DFT results

hexagonal ScZnTl (space group P63/mmc, No. 194) was studied in MACE-MPA-0 (machine-learned potential), where its conventional cell volume equals 124.3 Å³, its number of atoms in the cell equals 6 and its volume per atom equals 20.72 Å³. Within vdW-DF3-opt2, cubic WSi (space group P213, No. 198) is found to have a conventional cell volume (Z = 4) of 116.0 Å³. Within r2SCAN, rhombohedral Ca3Mn2Ni7 (space group R3m, No. 160) is found to have a conventional cell volume (hexagonal axes, Z = 3) of 544.0 Å³. monoclinic CsNpF5 (space group C2/c, No. 15) was studied in r²SCAN+U, where its conventional cell volume equals 764.4 Å³ and its number of formula units Z equals 4. FeCo2Zn (space group Fm-3m) was studied in r2SCAN, where its conventional cell volume equals 182.2 Å³ and its number of formula units Z equals 4. Within r2SCAN, monoclinic LaTiO3 (space group C2/m, No. 12) is found to have a conventional cell volume (Z = 4) of 301.7 Å³. orthorhombic CaZn3Ga (space group Fmm2, No. 42) was studied in r2SCAN, where its conventional cell volume (20 atoms) equals 374.2 Å³ and its volume per atom equals 18.71 Å³. tetragonal NbSi4C5 (space group I-4m2, No. 119) was studied in PET-OMat-S (machine-learned potential), where its conventional cell volume (Z = 2) equals 225.1 Å³. Within SevenNet-0 (machine-learned potential), Fe3MnPtNi (space group P4mm) is found to have a conventional cell volume (6 atoms) of 72.82 Å³. orthorhombic CoOF (space group Pca21, No. 29) was studied in r²SCAN+rVV10, where its conventional cell volume equals 121.6 Å³ and its number of atoms in the cell equals 12. NaInAs2O7 (space group C2) was studied in PBEsol, where its conventional cell volume equals 293.6 Å³ and its number of atoms in the cell equals 22. CaZnO2 (space group P3m1) was studied in PET-MAD-S 1.6 (machine-learned potential), where its conventional cell volume (Z = 1) equals 58.08 Å³ and its volume per atom equals 14.52 Å³. Within PBEsol, hexagonal TaZn3 (space group P-6m2, No. 187) is found to have a conventional cell volume of 60.75 Å³, a number of formula units Z of 1 and a volume per atom of 15.19 Å³. L12 Zr3Al was studied in revPBE+D3, where its conventional cell volume (Z = 1) equals 79.36 Å³. Within r2SCAN, Al5PAsSb3 (space group R3m) is found to have a conventional cell volume (hexagonal axes) of 786.5 Å³, a number of atoms in the cell of 30 and a volume per atom of 26.22 Å³. cubic FeNbF6 (space group Fm-3m, No. 225) was studied in PET-OMat-S (machine-learned potential), where its conventional cell volume equals 546.9 Å³ and its number of formula units Z equals 4.